At the PBEsol+DMFT level, Mo2N in P-31m shows an electronic heat capacity coefficient γ of 5.754 mJ/(mol K²).

At the PBEsol+DMFT level, Ti2CrFe in Fm-3m shows an electronic heat capacity coefficient γ of 27.348 mJ/(mol K²).

According to PBEsol+DMFT, Ni5Al3 in Cmmm (+2% biaxial strain in the (100) plane, other dimensions held) has an electronic heat capacity coefficient γ of 14.792 mJ/(mol K²).

According to PBEsol+DMFT, NiRu4 in I4/mmm has an electronic heat capacity coefficient γ of 21.960 mJ/(mol K²).

According to PBEsol+DMFT, hexagonal Ni3N (+1% [1-100] uniaxial strain) has an electronic heat capacity coefficient γ of 8.000 mJ/(mol K²).

At the PBEsol+DMFT level, TiAuAl in P-6m2 shows an electronic heat capacity coefficient γ of 8.319 mJ/(mol K²).

According to PBEsol+DMFT, CuNi5Al2 in I4/mmm has an electronic heat capacity coefficient γ of 20.616 mJ/(mol K²).

At the PBEsol+DMFT level, Y2Ni2Se in R-3m shows an electronic heat capacity coefficient γ of 12.765 mJ/(mol K²).